According to r²SCAN, the (11-20) surface of skutterudite Rh2Ge3Se3 (Se-terminated, with Ge beneath) has a workfunction of 4.83 eV.

At the r²SCAN+U level, triclinic Fe2B2O5 (P-1, No. 2) shows an elastic stiffness C11 of 141 GPa, an elastic stiffness C12 of 95.3 GPa, an elastic stiffness C13 of 105 GPa, an elastic stiffness C22 of 271 GPa, an elastic stiffness C23 of 122 GPa and an elastic stiffness C33 of 221 GPa.

At the r²SCAN+rVV10 level, rhombohedral BiLa2Te (R-3m, No. 166) shows a computed band-gap energy (incl. SOC) of 0.00 eV.

According to r²SCAN, monoclinic Zr4MgSc (P2_1/m, No. 11) has a closest Zr–Zr contact distance of 3.04 angstrom, a first-neighbor distance r(Sc–Mg) of 3.17 angstrom and a first-neighbor distance r(Sc–Zr) of 3.17 angstrom.

At the r²SCAN with spin–orbit coupling level, p-type conduction in orthorhombic CuBiS2 (Pnma, No. 62) (remark: The undoped crystal's own electrons and holes change the coefficient by 10 μV/K or more up to 10¹⁹ per cm³ at 600 K and up to 10²⁰ at 900 K, and the second set's often at heavier doping and lower temperature too. Those values, of which some even have their sign reversed, hang on the gap, and on giving electrons and holes the same relaxation time. r2SCAN usually makes a gap too narrow) shows a peak thermoelectric power factor per relaxation time at 300 K for a thermopower magnitude of 100 μV/K or more of 9.9 ×10¹⁰ W/(m K² s).

At the SevenNet-0 (machine-learned potential) level, CdZn3Se2Te2 (R3m) (remark: without LO-TO splitting) shows a top zone-centre optical mode of 145 cm⁻¹.

According to r²SCAN with spin–orbit coupling, rhombohedral Ni9MgCa2 (R-3m, No. 166) has a magnetic hardness parameter κ of 2.60, an upper limit of the energy product of 11 kJ/m³ and a spin magnetisation of 0.24 T.

At the MS-PBEl level, Ru2BC (P-6m2) (3 + 3 superlattice) shows an average volume per atom of 9.9 A^3/atom.

According to r²SCAN, monoclinic AlNi3Si (C2/m, No. 12) has an unscreened intraband plasma energy of 4.66 eV, a smallest principal Drude plasma energy ħω_p of 3.98 eV, a first (lowest) plasmon energy of 19.63 eV, a Q_LSP (−ε′/ε″) at 633 nm of 0.26, an absorptance averaged over the solar spectrum in the opaque limit of 41 % and a visible light transmission (VLT) through a 10 nm film of 36 %.

According to r²SCAN, the (010) surface of orthorhombic MnNiGe (Pnma) (7.3 Å film) has a workfunction of 4.68 eV.

At the r²SCAN+SOC level, Al4HfZr2C6 (R-3m) (remark: doubtful: it includes the strain energy of another functional's geometry) shows a formation enthalpy of -0.65 eV per atom.

According to r²SCAN, rhombohedral ordered ZrAs0.25P0.75 (R-3m, No. 166) has a free-carrier plasma frequency of 4.61 eV, a vF,rms of 5.86 ×10⁵ m/s, a ρ0λ product of 14.9 ×10⁻¹⁶ Ω m², a lowest Drude plasma frequency of 3.14 eV, a maximum plasma energy ħω_p of 5.20 eV and a resistivity × MFP along the best axis of 12.1 ×10⁻¹⁶ Ω m².

According to r²SCAN with HSE06's shift, amorphous Ge0.14Sb0.4Se0.46 (remark: a learned potential made the glass; this method failed a lab check: Tauc gap, between like materials) has a computed Tauc optical gap of 0.803 eV.

According to HSE06, tetragonal RuSc2Mg (P4/mmm, No. 123) has a bulk modulus K of 73 GPa.

At the HSE06 with spin–orbit coupling level, electrons in Ag2SnSeS2 (Cmc21) shows an absolute Seebeck coefficient S(T = 300 K) at doping level N = 1e+18 cm⁻³ of -250 μV K⁻¹, an absolute Seebeck coefficient S(T = 300 K) at doping level N = 1e+19 cm⁻³ of -93 μV K⁻¹ and an absolute Seebeck coefficient S(T = 300 K) at doping level N = 1e+20 cm⁻³ of -26 μV K⁻¹.

According to r²SCAN, the (001) surface of orthorhombic Li5NBr2 (Immm, No. 71) (Br-terminated, with 2 Li beneath) has a specific surface energy of 0.21 J m-2.